According to hybrid DFT (HSE06), Tm2Ba3S6 in Cmcm, orthorhombic has a formation energy of -2.25 eV/atom. According to DFT (r2SCAN), Sc2CCl2 in R-3m (temperature: 600, doping: 20) has a ratio of the best axis's power factor to that of a mix of grains, with electrons of 1.50.